Within PBEsol, B2AsSb [R3m] is found to have a unit-cell volume (hexagonal axes) of 189.0 Å³ and a number of atoms in the cell of 12.

Within PBEsol, PdNi2In [P4/mmm] is found to have a unit-cell volume (4 atoms) of 54.46 Å³.

Pd₈Na [I4/mmm] was studied in r2SCAN, where its unit-cell volume equals 273.6 Å³ and its number of formula units Z equals 2.

HfSi₃O₈ [Immm] was studied in MACE-MPA-0+D3(BJ) (machine-learned potential), where its unit-cell volume equals 216.5 Å³ and its number of formula units Z equals 2.

Ga₄Cr [Im-3m] was studied in LDA, where its unit-cell volume equals 169.6 Å³, its number of atoms in the cell equals 10 and its volume per atom equals 16.96 Å³.

Within PBEsol, LaBaO [P4/nmm] (remark: doubtful: it relaxed to a cell whose proportions differ from the given one's by over 8%) is found to have a unit-cell volume (Z = 2) of 218.6 Å³ and a volume per atom of 36.44 Å³.

Within r2SCAN, SbB₃N₄ [P-4m2] is found to have a unit-cell volume of 65.59 Å³, a number of formula units Z of 1 and a volume per atom of 8.199 Å³.

RaSb₂O₆ [P-31m] was studied in PBEsol, where its unit-cell volume (9 atoms) equals 147.0 Å³.

BiSeBr [P63mc] was studied in rev-vdW-DF2, where its unit-cell volume equals 190.0 Å³ and its number of formula units Z equals 2.

InAl [P4/mmm] was studied in LDA, where its unit-cell volume equals 41.11 Å³, its number of formula units Z equals 1 and its volume per atom equals 20.55 Å³.

Within SevenNet-0 (machine-learned potential), delafossite CoPtO₂ is found to have a unit-cell volume (hexagonal axes, 12 atoms) of 126.8 Å³ and a volume per atom of 10.57 Å³.

Within PBEsol, Ag₂W₃ [C2/m] is found to have a unit-cell volume of 158.7 Å³ and a number of formula units Z of 2.

Within WC, Zn2MgBr6 [P-3m1] (remark: doubtful: it relaxed to a cell whose proportions differ from the given one's by over 8%) is found to have a unit-cell volume (9 atoms) of 235.3 Å³ and a volume per atom of 26.14 Å³.

RaSrHf2O6 [Cmmm] was studied in r2SCAN, where its unit-cell volume (Z = 4) equals 576.8 Å³.

spinel zinc ferrite was studied in r2SCAN+D3, where its unit-cell volume equals 593.6 Å³ and its number of atoms in the cell equals 56.

C₆H₁₀INO₂ [P-1] was studied in r2SCAN+rVV10, where its unit-cell volume equals 392.5 Å³ and its number of formula units Z equals 2.

Within r2SCAN+rVV10, SnAlO₃ [P-31m] is found to have a unit-cell volume (Z = 2) of 137.0 Å³.

Within HSE06, gamma-SnCu₃ is found to have a unit-cell volume (16 atoms) of 231.3 Å³.

K2NaInP2 [Ibam] was studied in r2SCAN+rVV10, where its unit-cell volume (Z = 4) equals 644.6 Å³.

Within r2SCAN, Mo₅Ta₄Hf [R-3m] is found to have a unit-cell volume (hexagonal axes) of 507.0 Å³, a number of formula units Z of 3 and a volume per atom of 16.90 Å³.

Ni2NbAl [Fm-3m] was studied in r2SCAN, where its unit-cell volume (Z = 4) equals 210.4 Å³.

C₆H₈O₅ [P2/c] was studied in r2SCAN+D3(BJ), where its unit-cell volume equals 616.5 Å³ and its number of atoms in the cell equals 76.

Within PBE, Rh₆Fe₉Cr₂Tb₂ [R-3m] is found to have a unit-cell volume (hexagonal axes, Z = 3) of 825.9 Å³.

ZrSnSr₂S₂O₄ [I4/m] was studied in MACE-MPA-0 (machine-learned potential), where its unit-cell volume equals 342.5 Å³, its number of atoms in the cell equals 20 and its volume per atom equals 17.12 Å³.

CrNi2Al [Pm-3m] was studied in PBEsol (remark: not the ground state), where its unit-cell volume equals 186.7 Å³ and its number of atoms in the cell equals 16.

double perovskite strontium copper tungstate was studied in r2SCAN, where its unit-cell volume (Z = 2) equals 249.8 Å³.

Cu₂As [P4/nmm] was studied in PBE, where its unit-cell volume (Z = 2) equals 87.01 Å³.

Within r2SCAN, GeMo₂Si₃N₈ [P3m1] is found to have a unit-cell volume of 149.5 Å³ and a number of atoms in the cell of 14.

ZnHg₂Mg₃Se₆ [P3m1] was studied in r2SCAN, where its unit-cell volume (12 atoms) equals 321.1 Å³.

Within PBEsol, GaTlPAs [R3m] is found to have a unit-cell volume (hexagonal axes) of 298.0 Å³, a number of atoms in the cell of 12 and a volume per atom of 24.84 Å³.

Within r2SCAN+rVV10, V₂SnBr₆ [C2/m] is found to have a unit-cell volume (36 atoms) of 1047 Å³ and a volume per atom of 29.08 Å³.

Within r2SCAN, AlPrTeO₆ [P-31c] is found to have a unit-cell volume (18 atoms) of 230.0 Å³ and a volume per atom of 12.78 Å³.